Simulation summary

[r2SCAN+rVV10 shifted to the HSE06 gap] trigonal Sr₃Mn₂Cu₂Sb₄ (#164): calculated onset above band gap = 1.10 eV, onset of direct absorption at 10 per μm = 2.17 eV, direct absorption at 589 nm = 8.4 per μm, efficiency of an ideal solar cell 0.5 μm thick by direct absorption = 5.1 %
[TASK] monoclinic Ir₃Zn₇ (#12): density of states within about 0.2 eV of the Fermi level = 0.252 states/eV per atom
[r2SCAN+rVV10] tetragonal ZnF₂(110) with a cubic Mg₂Sn(110) overlayer: work of separation = 1.41 J/m², shortest distance across = 2.04 Å, interface dipole = -0.34 eV
[r²SCAN] ScPtAg2 (I4/mmm): field gradient Vzz (Sc) = 1.57 ×10²¹ V/m², field gradient's asymmetry (Sc) = 0.00, quadrupole coupling size (Sc) = 8.34 MHz, highest NQR line (Sc) = 1.79 MHz, field gradient Vzz (Ag) = -2.11 ×10²¹ V/m², field gradient's asymmetry (Ag) = 0.00